Computed values

Task: estimate the r2SCAN+rVV10 shifted to the HSE06 gap result for Cd3ZnTe4 (P-43m, cubic).
Answer: linear absorption coefficient (direct transitions, 589 nm) 4.0 per μm and photovoltaic efficiency limit of a 0.5 μm film from direct optical transitions 27.0 %

Task: estimate the r2SCAN+U result for K2TlUCl6 (C2/m, monoclinic).
Answer: magnetic moment per atom 0.3 μ_B/atom

Task: estimate the r2SCAN result for a neutral aluminum interstitial (Al_i) in CaAl2Si2 (P6_3/mmc, hexagonal) (30-site supercell).
Answer: maximum host-atom displacement 0.146 Å

Task: estimate the r2SCAN+rVV10 result for C12H12Cl4Cu2N6(11-1) surface (C2/c, monoclinic) (H (out of 3 H) termination above 2 H (out of 3 H) and 2 H, from the bulk band edges).
Answer: surface ionization energy 5.6 eV

Q: What does HSE06 give for EuSnSeTe (R-3m)?
A: The magnetic moment per atom is 1.8 μ_B/atom.

Q: What does r2SCAN give for LaY6Sc2 (P-62m)?
A: The logarithmic volume derivative of the magnetic moment is 2.48.

Task: estimate the r2SCAN result for Sr2ZrO4 (Pbca).
Answer: static relative permittivity 26

Task: estimate the r2SCAN result for Ca3Rh4Sn4 (I-43m, cubic).
Answer: n(Rh 4d) per atom summed over filled states 8.5, Rh 4d-band center vs. EF (occupied states) -2.55 eV, n(Sn 5s) per atom summed over filled states 1.5, Sn 5s-band center vs. EF (occupied states) -7.82 eV, n(Sn 5p) per atom summed over filled states 3.0 and Sn 5p-band center vs. EF (occupied states) -2.88 eV